Sr₂CuSn₃ [Cm]
functional: vdW-DF-cx
N(E) within ~0.2 eV of E_F: 0.475 states/eV per atom

La₂Mg₂Co [P4/mmm]
functional: r2SCAN meta-GGA
V/N: 28.1 Å³/atom

B2 cobalt aluminide [Pm-3m]
functional: revPBE
spin moment per Co atom: 0.00 μB

CrNb₂O₆ [P4₂/mnm]
functional: r²SCAN+U
elastic constant C11: 310 GPa
elastic constant C12: 210 GPa
elastic constant C13: 173 GPa
elastic constant C33: 412 GPa
elastic constant C44: 110 GPa
elastic constant C66: 230 GPa

NaTa₂CN₂ [P-3m1]
functional: r2SCAN meta-GGA
bulk modulus K: 188 GPa

Ba₂Mg₆Sn₃ [P-62m]
functional: r2SCAN meta-GGA
zz component of the Ba electric-field-gradient tensor in its principal axis system: -2.19 ×10²¹ V/m²
η of the EFG at Ba: 0.00
absolute value of the nuclear quadrupole coupling constant of barium: 12.5 MHz
highest Ba NQR frequency: 6.26 MHz
zz component of the Sn electric-field-gradient tensor in its principal axis system: -6.95 ×10²¹ V/m²
η of the EFG at Sn: 0.23

CeIrSi2 [Cmcm]
functional: r2SCAN meta-GGA
total magnetic moment per atom: 0.00 μB per atom

CdTe₂ [Pa-3], temperature: 600, bands: hse06, carriers: holes, doping: 19
functional: perturbation theory (r²SCAN)
high-frequency dielectric constant ε_∞ used in the AMSET calculation: 12.6

Sn₂Si₂CGe₃ [Cmm2], [001], [010] shear strain component = +3%
functional: HSE06 hybrid DFT
N(E) within ~0.2 eV of E_F: 0.060 states/eV per atom

Na₃BiPu₂S₆ [C2/m]
functional: r2SCAN meta-GGA
total magnetic moment per atom: 0.00 μB per atom

Zn₃GaAl [C2/m]
functional: r2SCAN meta-GGA
zz component of the Ga electric-field-gradient tensor in its principal axis system: -7.28 ×10²¹ V/m²
η of the EFG at Ga: 0.15
absolute value of the nuclear quadrupole coupling constant of gallium: 30.1 MHz
highest Ga NQR frequency: 15.1 MHz
zz component of the Al electric-field-gradient tensor in its principal axis system: -1.12 ×10²¹ V/m²
η of the EFG at Al: 0.72

Pnma Ru4Si3(001) on Pmc21 AlGaN2(110) [wurtzite (10-10)], fit 2
functional: r²SCAN+rVV10 with HSE06 band edges
remark: this method failed a lab check: a barrier's change between two metals on one substrate
Schottky barrier Φ_n: 1.71 eV
Schottky barrier Φ_p: 2.68 eV

Mg₃MoP₄ [Pmn2₁]
functional: DFT (PBEsol)
V/N: 23.4 Å³/atom

LaAcS4 [Cm]
functional: HSE06 hybrid DFT
calculated E_gap: 2.96 eV

hexagonal diamond silicon
functional: r2SCAN meta-GGA
Si root mean square displacement (1D RMSD) at 0 K: 0.048 angstrom

V₄InGaN₂ [P-6m2]
functional: r2SCAN meta-GGA
calculated E_gap: 0.00 eV